The C_O-Zr_Si complex in α-quartz silica in P3221, #154 was studied in HSE06 (remark: C_O–Zr_Si(-2) has rearranged away from the named sites), where its M_tot (q = -2) equals 0 μB.